- Ba<sub>3</sub>Te<sub>2</sub>O<sub>9</sub> [P6<sub>3</sub>/mmc], at T = 600 K: DFT (r2SCAN) lattice thermal conductivity (k<sub>L</sub>) 1.2 W/(m·K), isotope-pure lattice thermal conductivity (LTC) 1.2 W/(m·K), κ<sub>L</sub> at 100 nm grain size 1.1 W/(m·K), thermal diffusivity of the lattice 0.49 mm²/s, C<sub>V</sub> 2.52 MJ/(m³ K), heat-capacity-weighted anharmonic linewidth (% of frequency) 6.2
- C<sub>8</sub>H<sub>4</sub>CuN<sub>4</sub>NiS<sub>4</sub> [P4<sub>2</sub>/mmc], at T = 300 K: r2SCAN+rVV10 a-axis lattice thermal conductivity 1.3 W/(m·K), κ<sub>ph</sub> ∥ b 1.3 W/(m·K)
- SnHfCa<sub>2</sub>O<sub>6</sub> [P2<sub>1</sub>/c], at T = 600 K: DFT (r2SCAN) a-axis lattice thermal conductivity 3.1 W/(m·K), κ<sub>ph</sub> ∥ b 3.0 W/(m·K), κ<sub>L</sub>,c 3.1 W/(m·K)
- MnMg<sub>4</sub>O<sub>5</sub> [C2/m], at T = 600 K: r2SCAN+U a-axis lattice thermal conductivity 8.0 W/(m·K), κ<sub>ph</sub> ∥ b 10 W/(m·K), κ<sub>L</sub>,c 6.9 W/(m·K)
- Zr<sub>3</sub>Ca<sub>2</sub>O<sub>8</sub> [C2/m], at T = 600 K: DFT (r2SCAN) a-axis lattice thermal conductivity 2.5 W/(m·K), κ<sub>ph</sub> ∥ b 3.5 W/(m·K), κ<sub>L</sub>,c 3.8 W/(m·K)
- arsenopyrite-type RuSbS, at T = 600 K: DFT (r2SCAN) a-axis lattice thermal conductivity 11 W/(m·K), κ<sub>ph</sub> ∥ b 9.3 W/(m·K), κ<sub>L</sub>,c 10 W/(m·K)
- PdSe2O5 [C2/c], at 300 K: r2SCAN+rVV10 lattice thermal conductivity (k<sub>L</sub>) 3.7 W/(m·K), isotope-pure lattice thermal conductivity (LTC) 3.7 W/(m·K), κ<sub>L</sub> at 100 nm grain size 2.7 W/(m·K), thermal diffusivity of the lattice 1.7 mm²/s, C<sub>V</sub> 2.18 MJ/(m³ K), heat-capacity-weighted anharmonic linewidth (% of frequency) 1.9
- ZnMgO<sub>2</sub> [Pna2<sub>1</sub>], at T = 300 K: DFT (r2SCAN) a-axis lattice thermal conductivity 24 W/(m·K), κ<sub>ph</sub> ∥ b 24 W/(m·K), κ<sub>L</sub>,c 28 W/(m·K)
- GaMnNd<sub>3</sub>S<sub>7</sub> [P6<sub>3</sub>], at T = 300 K: DFT (r2SCAN) a-axis lattice thermal conductivity 1.5 W/(m·K), κ<sub>ph</sub> ∥ b 1.5 W/(m·K), κ<sub>L</sub>,c 2.5 W/(m·K)
- OsCrSr<sub>2</sub>O<sub>6</sub> [R-3], at T = 600 K: r2SCAN+U a-axis lattice thermal conductivity 2.0 W/(m·K), κ<sub>ph</sub> ∥ b 2.0 W/(m·K), κ<sub>L</sub>,c 2.1 W/(m·K)
- TaLi<sub>5</sub>O<sub>5</sub> [C2/m], at T = 300 K: DFT (r2SCAN) lattice thermal conductivity (k<sub>L</sub>) 5.1 W/(m·K), isotope-pure lattice thermal conductivity (LTC) 5.1 W/(m·K), κ<sub>L</sub> at 100 nm grain size 3.8 W/(m·K), thermal diffusivity of the lattice 1.6 mm²/s, C<sub>V</sub> 3.17 MJ/(m³ K), heat-capacity-weighted anharmonic linewidth (% of frequency) 4.6
- tetragonal CsAuBr3 perovskite [I4/mmm, No. 139], T = 300 K: r2SCAN+rVV10 lattice thermal conductivity (k<sub>L</sub>) 0.37 W/(m·K), isotope-pure lattice thermal conductivity (LTC) 0.37 W/(m·K), κ<sub>L</sub> at 100 nm grain size 0.34 W/(m·K), thermal diffusivity of the lattice 0.30 mm²/s, C<sub>V</sub> 1.22 MJ/(m³ K), heat-capacity-weighted anharmonic linewidth (% of frequency) 7.4
- WFe<sub>2</sub>Ba<sub>3</sub>O<sub>9</sub> [P6<sub>3</sub>mc], at T = 600 K: r2SCAN+U a-axis lattice thermal conductivity 1.7 W/(m·K), κ<sub>ph</sub> ∥ b 1.7 W/(m·K), κ<sub>L</sub>,c 1.7 W/(m·K)
- TiLaKO<sub>4</sub> [P4/nmm], at T = 300 K: DFT (r2SCAN) lattice thermal conductivity (k<sub>L</sub>) 3.9 W/(m·K), isotope-pure lattice thermal conductivity (LTC) 3.9 W/(m·K), κ<sub>L</sub> at 100 nm grain size 2.9 W/(m·K), thermal diffusivity of the lattice 1.6 mm²/s, C<sub>V</sub> 2.38 MJ/(m³ K), heat-capacity-weighted anharmonic linewidth (% of frequency) 3.6
- LuNaP<sub>2</sub>S<sub>6</sub> [P-1], at T = 300 K: DFT (r2SCAN) lattice thermal conductivity (k<sub>L</sub>) 0.67 W/(m·K), isotope-pure lattice thermal conductivity (LTC) 0.68 W/(m·K), κ<sub>L</sub> at 100 nm grain size 0.58 W/(m·K), thermal diffusivity of the lattice 0.42 mm²/s, C<sub>V</sub> 1.60 MJ/(m³ K), heat-capacity-weighted anharmonic linewidth (% of frequency) 5.0
- Y<sub>2</sub>Te<sub>2</sub>S [Ibam], at T = 600 K: r2SCAN+rVV10 a-axis lattice thermal conductivity 0.91 W/(m·K), κ<sub>ph</sub> ∥ b 1.1 W/(m·K), κ<sub>L</sub>,c 0.89 W/(m·K)